First-principles data

compound	space group	case	functional	remark	result
I41/amd Sn(100) on P63/mmc Hf(10-11)	-	-	r2SCAN+rVV10	-	work of separation 3.09 J/m²; shortest distance across 2.98 Å; contact potential 0.15 eV
LaSb5O12	R-3m	-	r²SCAN	-	energy above hull 0.0 meV/atom; cohesive energy 4.70 eV/atom; density 6.12 g/cm³; formation energy with spin-orbit coupling -1.869 eV/atom
Zn2Cd2MgS5	Imm2	biaxially strained by -0.5% in the (001) plane	r²SCAN	-	lowest optical phonon at the zone centre (negative if imaginary) 42.51 cm⁻¹
Sc3Cu8Ga	R3m	-	r²SCAN	-	energy of formation -0.23 eV/atom
GdZr2Ni2RuSb3	P3m1	-	r²SCAN	-	bulk modulus 120 GPa
Np2MnCuO8	Cmmm	-	HSE	-	calculated band gap 0.65 eV
MnO5S	Pnma	-	r2SCAN+U	-	isochoric specific heat at 298 K 0.667 J/(g K)
Y3Ir2Pd	Cmmm	-	r²SCAN	-	lattice constant a 4.907 Å; lattice constant b 14.71 Å; lattice constant c 3.385 Å
Tb2SrS4	Pnma	-	r²SCAN	-	nearest neighbours (Tb–S) 2.69 Å; nearest neighbours (Sr–S) 3.10 Å
NbFeB4	P6/mmm	Ni substituting for Fe, 1 in 4	GGA-PBEsol	-	density of states within about 0.4 eV of the Fermi level 0.332 states/eV per atom
NaYCu2O4	I4/mmm	-	r2SCAN+U	-	largest atomic moment 0.55 μB; magnetisation 0.00 T; lead of parallel spins over the best other order -150 meV per magnetic atom
ZnCa2NSb	P4/mmm	point defect Vac_N^0, 30-atom cell, chemical potentials of the pure elements	r²SCAN	-	defect formation energy 1.22 eV
Mo4HfC5	R-3m	-	r²SCAN	-	density 9.78 g/cm³; energy above competing phases 105 meV/atom; cohesive energy 6.94 eV/atom; states at Fermi level 0.31 per eV per atom
RhAsSe	P2_13	positive charge carriers (holes)	r2SCAN with spin–orbit coupling	The undoped crystal's own electrons and holes change the coefficient by 10 μV/K or more up to 10¹⁸ per cm³ at 900 K, and the second set's often at heavier doping and lower temperature too. Those values hang on the gap, and on giving electrons and holes the same relaxation time. r2SCAN usually makes a gap too narrow. HSE06 gives these bands a gap of 1.47 eV	Seebeck coefficient at 600 K (doping 1e+18 per cm³) 682 μV/K; Seebeck coefficient at 600 K (doping 1e+19 per cm³) 484 μV/K; Seebeck coefficient at 600 K (doping 1e+20 per cm³) 289 μV/K; Seebeck coefficient at 600 K (doping 1e+21 per cm³) 117 μV/K
Ga2CdCl4	Pbam	-	r2SCAN+rVV10	-	energy of formation -1.04 eV/atom
Y2PtTe	R-3m	-	r2SCAN+rVV10	-	states at the Fermi level per eV per atom of its element (Y 4d) 0.79; states at the Fermi level per eV per atom of its element (Pt 5d) 0.039; states at the Fermi level per eV per atom of its element (Te 5s) 0.012; states at the Fermi level per eV per atom of its element (Te 5p) 0.10
VLi2Cl6	R-3	-	HSE	-	calculated band gap 2.25 eV
CuCeLaS4	P2_1/m	-	r²SCAN	-	energy of formation -1.84 eV/atom
Al7GaO12	R-3	point defect Vac_O, Wyckoff position 18f (0.0, 0.16, 0.25), at the chemical potential limit most favorable to the defect	r2SCAN with HSE06 band edges	further charges may be stable	formation energy with Fermi level in mid gap 3.41 eV
PaY3Li3S8	R-3m	-	HSE	-	calculated least direct gap 1.48 eV
amorphous Ti0.9Y0.1O1.95 on 4H-SiC	-	-	dielectric-dependent PBE0	a learned potential made the glass	calculated insulator gap 4.66 eV
Pt2SnVSe6	Pnnm	-	r2SCAN+rVV10	the magnetic order is undecided	net moment 0.08 μB/atom
GeP2Se6	R3	calculated at 600 K	r2SCAN+rVV10	-	median speed (heat carriers along the best direction) 1.8 km/s; median lifetime (heat carriers along the best direction) 9.0 ps
LaB6/β-Ga2O3(001) Schottky junction	-	-	r2SCAN with HSE06 band edges	this method failed its lab check	electron barrier -0.13 eV; hole barrier 4.31 eV